crystal, space group, case, theory, Sommerfeld constant [mJ/(mol K²)]
NbSn3Se8, P3m1, -, PBEsol+DMFT, 10.36
AgIn₂NiBiSb, C2, 4 GPa, PBEsol+DMFT, 6.612
ZrTi₅AlAs₂, Amm2, -, PBEsol+DMFT, 9.081
Ir₄Ru, I4/m, -, PBEsol+DMFT, 11.250
Ti₂Cu₃Al, Cmmm, -, PBEsol+DMFT, 22.644
SrNiGeN(100), P4/nmm, film thickness 7.5 Å, PBEsol+DMFT, 3.516
Co₅GaC₂, Immm, -, PBEsol+DMFT, 25.656
Ni₄Al, -, "(001) thin film, ~7 Å thick", PBEsol+DMFT, 33.565
CdRhBr₆, R-3, -, PBEsol+DMFT, 23.512
MgCoAu₂B, P4/mmm, same cell size and shape as MgCoCu₂B, PBEsol+DMFT, 11.595
TiW₄, R-3m, -, PBEsol+DMFT, 5.035
Sc₃Pd₂Ag, P4/mmm, -, PBEsol+DMFT, 10.434
Ti₂MoPt, P4/mmm, -, PBEsol+DMFT, 8.472
Ir2NiGa, P4/mmm, -, PBEsol+DMFT, 8.524
MnFe₂Ni, P4/mmm, "+1.6% biaxial strain parallel to (001), zero out-of-plane strain", PBEsol+DMFT, 48.16
Pb₂RuTaO₆, P4/mmm, biaxially strained by +2% in the (110) plane, PBEsol+DMFT, 25.97